Crystal & Symmetry & Functional & Electric field gradient (EFG) V$_{zz}$ at calcium nuclei [×10²¹ V/m²] & Asymmetry parameter η of the Ca EFG tensor & Magnitude of C$_{Q}$(Ca) [MHz] & Highest NQR transition frequency for Ca [MHz] & Electric field gradient (EFG) V$_{zz}$ at bismuth nuclei [×10²¹ V/m²] & Asymmetry parameter η of the Bi EFG tensor \\
\hline
CaBiO$_{2}$Cl & P2$_{1}$/m, no. 11 & r²SCAN & 2.68 & 0.76 & 2.64 & 0.531 & -58.6 & 0.37 \\